Calculated properties

orthorhombic ordered TiGe1.5Si0.5 (Pmma, orthorhombic), H(i) by DFT (r2SCAN) => M_tot(host cell + one H atom) − M_tot(host cell) 0.00 Bohr magnetons